First-principles data

formula & symmetry & theory & average volume per atom [Å^3/atom] \\
\hline
C$_{10}$H$_{13}$BrN$_2$O$_4$ & #4 & r2SCAN+rVV10 & 10.0 \\